DFT results

tetragonal Ru4TiY3 (P4/mmm) | DFT (PBEsol) | lowest Γ-point phonon frequency excluding acoustic modes (imaginary reported as negative): 51.17 1/cm | ρ_ph(300 K) in the ab plane: 8.539 uOhm cm | phonon-induced electrical resistivity in the c direction at 300 K: 13.82 uOhm cm | EPC constant λ: 0.273 | mean free path l_e of conduction electrons at 300 K: 11.31 nm
BaCa2(AsO4)2 (R-3) | r2SCAN meta-GGA | ε_∞ (r2SCAN): 3.25